{"formula": "LaIr2Ga2", "sg": "P4/nmm", "case": "(001) surface", "xc": "r2SCAN", "surface energy per unit area [J/m²]": 1.59}